Computed values

SiNBr (space group #61) was studied in rev-vdW-DF2, where its total spin moment equals 0.00 μB/formula unit. 2H-CuFeO2 was studied in DFT (r2SCAN), where its M_tot equals 0.00 μB per formula unit. Within r²SCAN+rVV10, RePdP2 (space group #31) is found to have a total spin moment of 0.00 μB per formula unit. ThSiO4 (space group I41/amd) was studied in r²SCAN+U+rVV10, where its magnetic moment equals 0.00 μB/formula unit. Within DFT (r2SCAN), Fe12Ge3As2 (space group R32) is found to have a magnetic moment of 32.40 μB per formula unit. Within DFT (r2SCAN), Mn4Rh (space group I4/m) is found to have a total spin moment of 0.00 μB per formula unit. Ca4Sb6O13 (space group #38) was studied in hybrid DFT (HSE06), where its total spin moment equals 0.00 μB per formula unit. Within DFT (r2SCAN), MnCoAl (space group P4/nmm) (remark: another spin order may be lower) is found to have a magnetic moment of 1.89 μB/formula unit. Zr4Co7Ga6 (space group #229) was studied in DFT (r2SCAN), where its magnetic moment per formula unit equals 0.00 μB. LaRhTe (space group #186) was studied in DFT (r2SCAN), where its magnetic moment equals 0.00 μB per formula unit. Within DFT (r2SCAN), Ag2SiO5 (space group #3) (remark: the magnetic order is undecided) is found to have a total spin moment per formula unit of 0.19 μB. LaB6 (space group #221) was studied in DFT-PBE, where its total magnetic moment per formula unit equals 0.00 μ_B. Within DFT (r2SCAN), Sc3Rh3Fe2CoCd3 (space group #44) (remark: doubtful: it relaxed to a cell whose proportions differ from the given one's by over 8%; another spin order may be lower) is found to have a net moment per formula unit of 5.42 μB. Li3Sb (space group Fm-3m) was studied in hybrid DFT (HSE06), where its net moment equals 0.00 μB/formula unit. Within r²SCAN+rVV10, InBi (space group P4/nmm) is found to have a total spin moment of 0.00 μB/formula unit. Within DFT-PBEsol, Cr7Ga (space group #139) (remark: doubtful; another spin order may be lower) is found to have a total magnetic moment of 2.32 μB/formula unit. TiTaO4 (space group #65) was studied in revPBE, where its M_tot equals 0.7 μB per formula unit. Fe3B4 (space group #71) was studied in DFT (r2SCAN), where its net moment equals 0.00 μB/formula unit. Sr3Sc2O5Br2 (space group I4/mmm) was studied in r²SCAN+rVV10, where its magnetic moment equals 0.00 μB/formula unit. Within r²SCAN+rVV10, In5Se8 (space group #111) (remark: the magnetic order is undecided) is found to have a magnetic moment per formula unit of 0.99 μB. Within optB86b-vdW, Ge3SiS8 (space group Cc) is found to have a net magnetic moment of 0.00 μB/formula unit. Within DFT (r2SCAN), Zr2NiAl3 (space group #166) is found to have a total spin moment of 0.00 μB per formula unit. BaSrMgTeO6 (space group #216) was studied in hybrid DFT (HSE06), where its net magnetic moment equals 0.00 μB per formula unit. Within DFT (r2SCAN), ZnGa2GeP4 (space group #121) is found to have a magnetic moment of 0.00 μB/formula unit. Rb3Zn2CoF9 (space group #164) was studied in r²SCAN+U, where its magnetic moment per formula unit equals 0.00 μB. Within DFT (r2SCAN), spinel Ni3S4 is found to have a total spin moment of 0.25 μB per formula unit. Bi2Te2S (space group #62) was studied in r²SCAN+rVV10, where its net magnetic moment equals 0.00 μB/formula unit. tau-MnAl (space group #123) was studied in LDA (VWN) (remark: other calculations of this phase find no net moment), where its total magnetic moment per formula unit equals 2.29 μB. Within r²SCAN+U, Cr2Nb4O13 (space group #12) is found to have a magnetic moment per formula unit of 0.00 μB. Nb2RuB2H (space group #127) was studied in DFT (r2SCAN), where its magnetic moment equals 0.00 μB per formula unit. FeCo (space group #38) was studied in TASK, where its net magnetic moment equals 4.38 μB per formula unit. AuCrO2 (space group #166) was studied in DFT-PBE (remark: other calculations of this phase find no net moment), where its magnetic moment per formula unit equals 3.0 μB.